Simulation summary

A Si_Al center in CuAlSTe (I2₁2₁2₁) (1/8 substitution) was studied in MACE-MPA-0 (machine-learned potential), where its ΔE_sub equals 1.71 eV.